Simulation summary

formula & symmetry & theory & result \\
\hline
Si$_{2}$GeC & P-4m2 & revPBE & unit cell volume (Z = 1) 62.88 Å³ \\
MnIn$_{11}$W$_{12}$O$_{48}$ & Cmmm & r2SCAN+U & unit cell volume (144 atoms) 1731 Å³ \\
LiCl$_{3}$ & P2$_{1}$/m & r2SCAN+rVV10 & unit cell volume 177.3 Å³; number of formula units Z 2 \\
Sr$_{3}$CoSb$_{2}$O$_{9}$ & C2/m & r2SCAN+U & unit cell volume (Z = 4) 769.2 Å³ \\
Al2PAs & P-4m2 & AM05 & unit cell volume 86.45 Å³; number of atoms in the cell 4 \\
Cu$_{2}$HgSiS$_{3}$Se & Cm & DFT-PBEsol & unit cell volume 312.5 Å³; number of formula units Z 2 \\
indium(I) selenide & P-3m1 & DFT-PBEsol & unit cell volume (3 atoms) 78.66 Å³ \\
La3C2N2 & I4/mmm & r2SCAN+rVV10 & unit cell volume 257.3 Å³; number of formula units Z 2 \\
Li$_{3}$V$_{4}$N$_{8}$ & P-4 & DFT-r2SCAN & unit cell volume 184.3 Å³; number of formula units Z 1 \\
ZrNb$_{2}$N$_{3}$ & P4/mmm & DFT-r2SCAN & unit cell volume (Z = 2) 134.1 Å³ \\
GeSiO4 & P2221 & DFT-PBEsol & unit cell volume (12 atoms) 185.0 Å³ \\
NaCuC2 & P4/mmm & DFT (LDA) & unit cell volume (Z = 1) 63.47 Å³; volume per atom 15.87 Å³ \\